At the vdW-DF-cx level, triclinic K₂AuI₃Br₂ (space group P1̄, No. 2) (remark: doubtful: it includes the strain energy of another functional's geometry) shows an energy of mixing from K2AuI5 and K2AuBr5 in the C2/m structure of -6.148 meV/atom.